When electron carriers in Ag₂ZnSiO₄ (space group Pc) is calculated with HSE06 + SOC, the Seebeck coefficient at 600 K (doping 1e+18 per cm³) is -456 μV/K, the Seebeck coefficient at 600 K (doping 1e+19 per cm³) is -262 μV/K and the Seebeck coefficient at 600 K (doping 1e+20 per cm³) is -99 μV/K. We ran r²SCAN + SOC on free holes in LuY₇O₁₂ (space group I2₁2₁2₁) (remark: The holes are so heavy that they may hop rather than move in bands, which the calculation assumes) and found that its Seebeck coefficient at 600 K (doping 1e+18 per cm³) is 763 μV/K, its Seebeck coefficient at 600 K (doping 1e+19 per cm³) is 565 μV/K, its Seebeck coefficient at 600 K (doping 1e+20 per cm³) is 367 μV/K and its Seebeck coefficient at 600 K (doping 1e+21 per cm³) is 170 μV/K. We ran HSE06 hybrid DFT on free holes in TbH₃ (space group P-3c1) and found that its Seebeck coefficient at 600 K (doping 1e+18 per cm³) is 162 μV/K, its Seebeck coefficient at 600 K (doping 1e+19 per cm³) is 238 μV/K and its Seebeck coefficient at 600 K (doping 1e+20 per cm³) is 88 μV/K. We ran r²SCAN + SOC on electrons in AuAlTe2 (space group Pccm) and found that its Seebeck coefficient at 600 K (doping 1e+18 per cm³) is -449 μV/K, its Seebeck coefficient at 600 K (doping 1e+19 per cm³) is -256 μV/K and its Seebeck coefficient at 600 K (doping 1e+20 per cm³) is -101 μV/K. When free holes in PtGe₂Te₂Se₂ (space group C2/m) is calculated with r²SCAN + SOC (remark: The undoped crystal's own electrons and holes change the coefficient by 10 μV/K or more up to 10¹⁸ per cm³ at 300 K, up to 10¹⁹ at 600 K and up to 10²⁰ at 900 K, and the second set's often at heavier doping and lower temperature too. Those values, of which some even have their sign reversed, hang on the gap, and on giving electrons and holes the same relaxation time. r2SCAN usually makes a gap too narrow. HSE06 gives these bands a gap of 0.40 eV), the Seebeck coefficient at 600 K (doping 1e+18 per cm³) is -24 μV/K, the Seebeck coefficient at 600 K (doping 1e+19 per cm³) is 133 μV/K, the Seebeck coefficient at 600 K (doping 1e+20 per cm³) is 206 μV/K and the Seebeck coefficient at 600 K (doping 1e+21 per cm³) is 68 μV/K. When electrons in Lu2ZnO4 (space group C2/m) is calculated with r²SCAN + SOC, the Seebeck coefficient at 600 K (doping 1e+18 per cm³) is -498 μV/K, the Seebeck coefficient at 600 K (doping 1e+19 per cm³) is -302 μV/K and the Seebeck coefficient at 600 K (doping 1e+20 per cm³) is -128 μV/K. We ran r²SCAN + SOC on free holes in Mg₂(BO₃)F (space group Pnma) (remark: The holes are so heavy that they may hop rather than move in bands, which the calculation assumes) and found that its Seebeck coefficient at 600 K (doping 1e+18 per cm³) is 848 μV/K, its Seebeck coefficient at 600 K (doping 1e+19 per cm³) is 650 μV/K, its Seebeck coefficient at 600 K (doping 1e+20 per cm³) is 451 μV/K and its Seebeck coefficient at 600 K (doping 1e+21 per cm³) is 250 μV/K. When free holes in BaRu₂Ge₂ (space group Fddd) is calculated with r²SCAN + SOC (remark: The undoped crystal's own electrons and holes change the coefficient by 10 μV/K or more up to 10²¹ per cm³ at 300 K, up to 10²¹ at 600 K and up to 10²¹ at 900 K, and the second set's often at heavier doping and lower temperature too. Those values hang on the overlap, and on giving electrons and holes the same relaxation time. HSE06 gives these bands no gap), the Seebeck coefficient at 600 K (doping 1e+18 per cm³) is 30 μV/K, the Seebeck coefficient at 600 K (doping 1e+19 per cm³) is 31 μV/K, the Seebeck coefficient at 600 K (doping 1e+20 per cm³) is 33 μV/K and the Seebeck coefficient at 600 K (doping 1e+21 per cm³) is 40 μV/K. We ran HSE06 + SOC on electron carriers in Sr₂NbO₃N (space group Cmcm) and found that its Seebeck coefficient at 600 K (doping 1e+18 per cm³) is -539 μV/K, its Seebeck coefficient at 600 K (doping 1e+19 per cm³) is -341 μV/K and its Seebeck coefficient at 600 K (doping 1e+20 per cm³) is -146 μV/K. When electron carriers in In₃AsS₃ (space group Cm) is calculated with HSE06 + SOC, the Seebeck coefficient at 600 K (doping 1e+18 per cm³) is -350 μV/K, the Seebeck coefficient at 600 K (doping 1e+19 per cm³) is -168 μV/K and the Seebeck coefficient at 600 K (doping 1e+20 per cm³) is -53 μV/K. We ran r²SCAN + SOC on free holes in NH₄LiBeF₄ (space group Pna2₁) (remark: The holes are so heavy that they may hop rather than move in bands, which the calculation assumes) and found that its Seebeck coefficient at 600 K (doping 1e+18 per cm³) is 844 μV/K, its Seebeck coefficient at 600 K (doping 1e+19 per cm³) is 646 μV/K, its Seebeck coefficient at 600 K (doping 1e+20 per cm³) is 447 μV/K and its Seebeck coefficient at 600 K (doping 1e+21 per cm³) is 248 μV/K. We ran HSE06 + SOC on free holes in ferroelectric orthorhombic ZrO₂ and found that its Seebeck coefficient at 600 K (doping 1e+18 per cm³) is 747 μV/K, its Seebeck coefficient at 600 K (doping 1e+19 per cm³) is 549 μV/K, its Seebeck coefficient at 600 K (doping 1e+20 per cm³) is 355 μV/K and its Seebeck coefficient at 600 K (doping 1e+21 per cm³) is 186 μV/K.